DFT (r2SCAN) gives HfSnO₄ [I4₁md] an electron effective mass of 0.36 m_0. r2SCAN+U+rVV10 predicts that Mo₂O₅ [Pmmn] has an electron effective mass of 0.78 m_0. r2SCAN+rVV10 predicts that KNa₂MnS₄ [I4̄2m] has an electron effective mass of 2.60 m_0. DFT (r2SCAN) gives KTlSb₂O₄ [C2] an electron effective mass of 0.67 m_0.